Computed values

PBEsol run on beta-OsP₄ finished: unit cell volume (Z = 3) = 231.7 Å³
r2SCAN+D3(BJ) run on C10H14O4Pt [P-1] finished: volume of the conventional unit cell (29 atoms) = 264.3 Å³, volume per atom = 9.115 Å³
r2SCAN+rVV10 run on Te2Se [P63/mmc] finished: unit cell volume (6 atoms) = 170.6 Å³
mBEEF run on NaCuGa2O4 [P-6m2] finished: unit cell volume (Z = 1) = 93.34 Å³
LDA run on orthorhombic ordered PbHf₀.₅Ti₀.₅O₃ [No. 25] finished: unit cell volume = 129.2 Å³, number of atoms in the cell = 10
r2SCAN run on NaHfI5 [C2/m] finished: cell volume = 1182 Å³, number of formula units Z = 4, volume per atom = 42.20 Å³
PBEsol run on Rb2PbCd2Se4 [C2/m] finished: conventional cell volume = 546.8 Å³, number of atoms in the cell = 18, volume per atom = 30.38 Å³
r2SCAN run on CsKFe2S4 [P-1] finished: conventional cell volume = 439.2 Å³, number of formula units Z = 2, volume per atom = 27.45 Å³
PBEsol run on TiWC [R3m] finished: volume of the conventional unit cell (hexagonal axes) = 111.7 Å³, number of atoms in the cell = 9, volume per atom = 12.41 Å³
PET-MAD-S 1.6 (machine-learned potential) run on wurtzite ZnS finished: volume of the conventional unit cell = 78.43 Å³, number of formula units Z = 2
PBEsol run on SnSi5Ge8 [Cm] finished: cell volume = 631.3 Å³, number of formula units Z = 2
revPBE run on trigonal ordered CdS₀.₅Se₀.₅ [No. 156] finished: unit cell volume (4 atoms) = 114.4 Å³, volume per atom = 28.60 Å³